When K2PtS2 (space group No. 71) is calculated with r2SCAN+rVV10, the vertical energy spacing from the valence band edge to the next band below is 0.97 eV, the minimum interband spacing to the next-higher band over near-edge electron states is 2.06 eV and the minimum splitting between the top two valence bands near the VBM is 0.89 eV.
When Ba2HfS4 (space group No. 139) is calculated with r2SCAN+rVV10, the vertical energy spacing from the valence band edge to the next band below is 0.16 eV, the minimum interband spacing to the next-higher band over near-edge electron states is 0.93 eV, the minimum splitting between the top two valence bands near the VBM is 0.08 eV and the heavier-carrier mean m* is 1.02 m_e.
We ran r2SCAN+rVV10 on SrGeI4 (space group No. 11) and found that its vertical energy spacing from the valence band edge to the next band below is 0.19 eV, its minimum interband spacing to the next-higher band over near-edge electron states is 0.19 eV, its minimum splitting between the top two valence bands near the VBM is 0.01 eV, its minimum in-plane me* is 0.24 m_e and its ratio of maximum to minimum in-plane electron effective mass is 212.5.
We ran DFT (r2SCAN) on Ca2MnZnSb2F2 (space group No. 115) and found that its vertical energy spacing from the valence band edge to the next band below is 0.33 eV, its minimum interband spacing to the next-higher band over near-edge electron states is 0.00 eV and its minimum splitting between the top two valence bands near the VBM is 0.23 eV.